Computed values

r2SCAN gives trigonal Ti12Pt2Au4C9 (No. 164) a total magnetic moment per formula unit of 0.00 μB.

r2SCAN gives Nb3C2 (Fddd) a net moment of 0.00 μB per formula unit.

r2SCAN gives GaMo4Te4S4 (F-43m) a magnetic moment of 1.00 μB per formula unit.

PBEsol predicts that orthorhombic Cu3Co (No. 25) (remark: another spin order may be lower) has a net magnetic moment of 1.45 μB/formula unit.